Calculated properties

According to PBEsol+D3(BJ), Ba2AlGaSn2H2 (P3m1) (+2.25% uniaxial strain along [0001]) has a theoretical lowest direct bandgap of 0.404 eV.